Within r²SCAN, CsCdCoH6 in P312 (at 3 GPa) is found to have an electron effective mass of 1.07 m_e.
Within PBEsol+SOC, tetragonal beryllium osmium silicide BeOsSi in I4mm, No. 107 is found to have an electron effective mass of 0.53 m_e.
rhombohedral BrCl₂IMn₂ in R3m, No. 160 (+1% uniaxial deformation along [0001]) was studied in r²SCAN+rVV10, where its electron effective mass equals 1.67 m_e.
Within HSE06, rhombohedral cesium rubidium gold arsenide CsRb₂Au₃As₂ in R3̄m, No. 166 (remark: doubtful) is found to have an electron effective mass of 0.34 m_e.
Within r²SCAN, monoclinic rubidium lithium lead oxide RbLiPbO₃ in P2₁/m, No. 11 is found to have an electron effective mass of 0.48 m_e.
C14H6Br2O2 in P-1 (at 2 GPa) was studied in rVV10 (remark: doubtful), where its electron effective mass equals 2.73 m_e.
Within HSE06, trigonal strontium metaniobate in P3̄1m, No. 162 (-2.4% biaxial strain parallel to (0001), zero out-of-plane strain) is found to have an electron effective mass of 1.34 m_e.
C6H6BrN in P21/m (at 3 GPa) was studied in LDA, where its electron effective mass equals 2.58 m_e.